Calculated properties

La3Ni2Zn9 (Immm) by r2SCAN -> conventional cell volume (28 atoms) 516.3 Å³
LuVS4 (I4_1/amd) by r2SCAN -> conventional cell volume 555.8 Å³, number of atoms in the cell 24, volume per atom 23.16 Å³